DFT results

formula & space group & method & result \\
\hline
ilmenite iron titanium trioxide & - & optB88-vdW & cell volume (hexagonal axes) 311.7 Å³; number of formula units Z 6 \\
W6PdIr & Pm-3 & HSE06 & cell volume 123.6 Å³; number of atoms in the cell 8 \\
lithium beryllium aluminum oxide (LiBeAlO$_3$) & R3m & r2SCAN & unit-cell volume (hexagonal axes) 137.5 Å³; number of atoms in the cell 18; volume per atom 7.640 Å³ \\
InAl$_4$PSb$_4$ & I$\bar{4}$ & MACE-MPA-0+D3(BJ) (machine-learned potential) & cell volume 552.2 Å³; number of atoms in the cell 20 \\
lutetium zirconium arsenide (LuZrAs) & I4/mmm & r2SCAN & volume of the unit cell 252.7 Å³; number of formula units Z 4; volume per atom 21.06 Å³ \\
In$_2$GaAlSb$_3$P & P1 & PBEsol & unit cell volume 232.3 Å³; number of atoms in the cell 8; volume per atom 29.04 Å³ \\
Sr$_2$CdAg$_4$Ga$_3$ intermetallic & P$\bar{4}$m2 & PET-OMAD-S (machine-learned potential) & cell volume V (Z = 1) 218.8 Å³ \\
Ba$_2$Zn$_4$AlSn$_3$ intermetallic & P$\bar{4}$m2 & HSE06 & unit cell volume 249.0 Å³; number of formula units Z 1; volume per atom 24.90 Å³ \\
antiperovskite Ca$_3$PbO & - & WC & volume of the conventional unit cell 111.1 Å³; number of formula units Z 1; volume per atom 22.22 Å³ \\
wurtzite cadmium(II) selenide & - & PBE+D3(BJ) & unit cell volume 114.7 Å³; number of formula units Z 2; volume per atom 28.66 Å³ \\
LiCuFe2Se4 & I-4 & r2SCAN+rVV10 & unit-cell volume 344.8 Å³; number of formula units Z 2 \\
EuAgAs & P63/mmc & PBEsol & cell volume V 133.5 Å³; number of atoms in the cell 6 \\